Calculated properties

Formula	Symmetry	Theory	Cell volume [Å³]	Number of atoms in the cell
Nb2Re3	C2/m	BLYP	167.1	10